Simulation summary

With HSE06, we obtain for NaSi<sub>6</sub> in Cmcm, orthorhombic a calculated VBM–CBM gap of 0.00 eV.
With HSE12s, we obtain for SrAg5Cd in I-4m2 (on the lattice of SrAg5In) a calculated VBM–CBM gap of 0.00 eV.
Calculations on Li<sub>3</sub>NbS<sub>2</sub>Se<sub>2</sub> in Cmm2, orthorhombic ((100) in-plane biaxial strain of -0.8%) with HSE06 yield a calculated VBM–CBM gap of 3.44 eV.
Calculations on BaCaPt in P4/nmm, tetragonal with r2SCAN yield a calculated VBM–CBM gap of 0.00 eV.
Calculations on Sr<sub>2</sub>ScNbO<sub>6</sub> in C2/m, monoclinic with HSE06 yield a calculated VBM–CBM gap of 4.50 eV.
As measured, In2Te3 (sphalerite, high-temperature, F-43m) has a band gap of 1.0 eV (298 K, approximate). Calculations on In<sub>2</sub>Te<sub>3</sub> (indium sesquitelluride) in I4<sub>1</sub>md, tetragonal with LDA yield a calculated VBM–CBM gap of 1.09 eV.
Calculations on LiAuH<sub>2</sub> in R-3m, rhombohedral with HSE12 yield a calculated VBM–CBM gap of 1.24 eV.
Calculations on Tl<sub>2</sub>U<sub>3</sub>S<sub>8</sub> in C2/m, monoclinic with HSE06 yield a calculated VBM–CBM gap of 0.33 eV.
With r2SCAN, we obtain for Rh3MnAs4 in Pm a calculated VBM–CBM gap of 0.00 eV.
Calculations on HfVMo<sub>2</sub>N<sub>4</sub> in P3m1, trigonal with optPBE-vdW yield a calculated VBM–CBM gap of 0.00 eV.
Calculations on Sn<sub>2</sub>Bi<sub>2</sub>Te<sub>5</sub> in Cm, monoclinic with HSE06 yield a calculated VBM–CBM gap of 0.00 eV.
With r2SCAN+rVV10, we obtain for Ti<sub>3</sub>MoCo<sub>2</sub>Si<sub>3</sub> in Amm2, orthorhombic ((001)-plane biaxial strain: +2%, cell clamped out of plane) a calculated VBM–CBM gap of 0.00 eV.
Calculations on SrThP<sub>2</sub>S<sub>8</sub> in P4<sub>2</sub>/mbc, tetragonal with HSE06 yield a calculated VBM–CBM gap of 3.37 eV.
With r2SCAN, we obtain for SrTi<sub>2</sub>Ir<sub>2</sub> in I4/mmm, tetragonal a calculated VBM–CBM gap of 0.00 eV.
Calculations on Mg2CdP2 in P3m1 with HSE06 yield a calculated VBM–CBM gap of 1.38 eV.
With r2SCANh, we obtain for AuAsS<sub>4</sub> in C2/c, monoclinic a calculated VBM–CBM gap of 1.61 eV.